Computed values

With r²SCAN+rVV10, we obtain for triclinic C11H10N4O3 (P-1) an elastic constant (C45) of 0.7 GPa, an elastic constant (C46) of 4.0 GPa and an elastic constant (C56) of 1.9 GPa. Calculations on orthorhombic Y-Ir-Sn compound Y4IrSn3 (Pmm2) with r²SCAN yield an elastic constant (C11) of 104 GPa, an elastic constant (C12) of 67.4 GPa, an elastic constant (C13) of 50.7 GPa, an elastic constant (C22) of 105 GPa, an elastic constant (C23) of 45.1 GPa and an elastic constant (C33) of 146 GPa. Calculations on monoclinic Mg-Ir-Sn compound Mg2IrSn2 (C2/m) with r²SCAN (remark: elastically unstable) yield an elastic constant (C46) of -1.7 GPa. With r²SCAN, we obtain for tetragonal V-Pt compound VPt7 (I4/mmm) an elastic constant (C11) of 346 GPa, an elastic constant (C12) of 230 GPa, an elastic constant (C13) of 209 GPa, an elastic constant (C33) of 347 GPa, an elastic constant (C44) of 97.4 GPa and an elastic constant (C66) of 121 GPa. Calculations on triclinic (NO)(IF5)(NO3) (P-1) with r²SCAN+rVV10 yield an elastic constant (C11) of 35.5 GPa, an elastic constant (C12) of 10.5 GPa, an elastic constant (C13) of 9.7 GPa, an elastic constant (C22) of 32.2 GPa, an elastic constant (C23) of 9.5 GPa and an elastic constant (C33) of 24.3 GPa. With r²SCAN, we obtain for orthorhombic Sc-Ti compound ScTi3 (Cmcm) an elastic constant (C11) of 168 GPa, an elastic constant (C12) of 62.3 GPa, an elastic constant (C13) of 60.0 GPa, an elastic constant (C22) of 173 GPa, an elastic constant (C23) of 57.2 GPa and an elastic constant (C33) of 169 GPa. Calculations on LiB6O9F (Pna21) with r²SCAN yield an elastic constant (C11) of 42.3 GPa, an elastic constant (C12) of 3.6 GPa, an elastic constant (C13) of 35.3 GPa, an elastic constant (C22) of 96.1 GPa, an elastic constant (C23) of 24.2 GPa and an elastic constant (C33) of 56.9 GPa. With r²SCAN, we obtain for RhPdPtSn (Pmmm) an elastic constant (C11) of 280 GPa, an elastic constant (C12) of 167 GPa, an elastic constant (C13) of 167 GPa, an elastic constant (C22) of 276 GPa, an elastic constant (C23) of 164 GPa and an elastic constant (C33) of 279 GPa. With r²SCAN, we obtain for rhombohedral magnesium aluminum titanium oxide (MgAl2TiO6) (R3) an elastic constant (C15) of 4.1 GPa. With r²SCAN+U, we obtain for triclinic bismuth cobalt vanadium oxide (BiCoVO5) (P-1) an elastic constant (C24) of 4.5 GPa, an elastic constant (C25) of 7.0 GPa, an elastic constant (C26) of 2.9 GPa, an elastic constant (C34) of 4.1 GPa, an elastic constant (C35) of -20.5 GPa and an elastic constant (C36) of 8.9 GPa. Calculations on AgCuIn2Sn2S8 (Imm2) with r²SCAN yield an elastic constant (C44) of 37.6 GPa, an elastic constant (C55) of 42.6 GPa and an elastic constant (C66) of 16.8 GPa. With r²SCAN, we obtain for monoclinic lanthanum yttrium carbide (LaY2C6) (C2/m) an elastic constant (C46) of 27.1 GPa.